Calculated properties

Within DFT (PBEsol), Ga [Cmce] is found to have a cell volume V of 155.4 Å³, a number of atoms in the cell of 8 and a volume per atom of 19.42 Å³.
Zr3Mo4Se14 [P312, trigonal] was studied in r2SCAN+rVV10, where its cell volume V (Z = 1) equals 500.6 Å³.
SnSi3 [P3m1] was studied in DFT (PBE), where its cell volume V equals 96.11 Å³ and its number of formula units Z equals 1.
Pd2Ge [P4/nmm] was studied in MS0, where its cell volume V (6 atoms) equals 90.60 Å³.
Within DFT (PBEsol), Ta2Se5 [Pmmn, orthorhombic] is found to have a cell volume V of 434.1 Å³ and a number of formula units Z of 2.
Within vdW-DF2, KNaIn2Si2 [P4mm, tetragonal] is found to have a cell volume V (6 atoms) of 180.8 Å³.
Within MACE-MPA-0 (machine-learned potential), chalcopyrite silver thioaluminate is found to have a cell volume V (16 atoms) of 348.3 Å³ and a volume per atom of 21.77 Å³.
Within DFT-LDA, Ag2HgSnS3Te [Cm, monoclinic] is found to have a cell volume V (Z = 2) of 402.4 Å³.
Hf3NbCN3 [P4/mmm, tetragonal] was studied in HSE06 hybrid DFT, where its cell volume V (Z = 1) equals 92.05 Å³.
KLiS4 [C2/c, monoclinic] was studied in r2SCAN meta-GGA, where its cell volume V equals 610.3 Å³ and its number of formula units Z equals 4.
BeNa2GeO4 [I-4, tetragonal] was studied in DFT (PBEsol), where its cell volume V (16 atoms) equals 179.3 Å³ and its volume per atom equals 11.21 Å³.
LaFeO3 [P3m1] was studied in PET-OMat-S (machine-learned potential), where its cell volume V equals 70.77 Å³ and its number of formula units Z equals 1.
LaGaTe3 [Pmn2_1, orthorhombic] was studied in r2SCAN+rVV10, where its cell volume V (60 atoms) equals 1925 Å³.
SiC (carborundum) [P6cc, hexagonal] was studied in r2SCAN meta-GGA, where its cell volume V (Z = 12) equals 306.2 Å³.
Ti7Ir [Pm-3, cubic] was studied in PET-MAD-S 1.6 (machine-learned potential), where its cell volume V equals 131.4 Å³ and its number of atoms in the cell equals 8.
NiAuIn4 [P4/mmm, tetragonal] was studied in PET-OMAD-S (machine-learned potential), where its cell volume V (6 atoms) equals 126.8 Å³ and its volume per atom equals 21.13 Å³.